SrSnF4 (P4/nmm) was studied in r2SCAN+rVV10, where its modulus of rigidity equals 18 GPa and its Young's modulus of elasticity equals 46 GPa.